We ran r2SCAN+rVV10 on NaSrCd2GeBi (P3m1) and found that its magnetic moment is 0.00 μB per formula unit.

When ZnPt2Fe (P4/mmm) is calculated with rVV10+SOC, the net moment per formula unit is 3.32 μB.

When Ni6PtCo (P4/mmm) is calculated with WC (remark: another spin order may be lower), the total magnetic moment per formula unit is 6.00 μB.

When Cu4IrMn3 (R-3m) is calculated with r2SCAN, the net moment is 0.00 μB per formula unit.

We ran r2SCAN on Ni2FeCrB4 (Pmm2) and found that its magnetic moment per formula unit is 0.00 μB.

When Ba3NbSbAs2O (Pnma) is calculated with r2SCAN+rVV10, the total magnetic moment per formula unit is 0.00 μB.

We ran PBEsol on Cs2U2O7 (cesium diuranate) (C2/m) and found that its total spin moment per formula unit is 0.00 μB.

We ran SCAN on NbZn2Mg2Li3S8 (P-4) and found that its magnetic moment is 0.00 μB/formula unit.

When Mn6TeO12 (R-3) is calculated with HSE06, the magnetic moment per formula unit is 0.00 μB.

When La2Sr3As4 (P21) is calculated with r2SCAN, the magnetic moment per formula unit is 0.00 μB.

We ran r2SCAN on Fe2LiAs2 (P4mm) and found that its net moment per formula unit is 0.00 μB.

We ran PBEsol on RuHfSn2O6 (P4/mmm) (remark: another spin order may be lower) and found that its total spin moment is 1.12 μB/formula unit.

When Sn3TiSb5 (P-43n) is calculated with PBEsol, the magnetic moment per formula unit is 0.00 μB.

When NbO(PO4) (niobyl phosphate) (Pna21) is calculated with r2SCAN, the total magnetic moment is 0.00 μB/formula unit.

When AuGdAs2 (Cmce) is calculated with r2SCAN (remark: the magnetic order is undecided), the magnetic moment per formula unit is 0.00 μB.

We ran PBE on HgK2SiS4 (I-4) and found that its magnetic moment is 0.00 μB per formula unit.